First-principles data

K4Ca4AsP3 [P-1] was studied in HSE06, where its calculated electronic band gap equals 2.28 eV.
triclinic HfZn₁₂Ge₅O₂₄ [P1] was studied in r2SCANh, where its calculated electronic band gap equals 3.73 eV.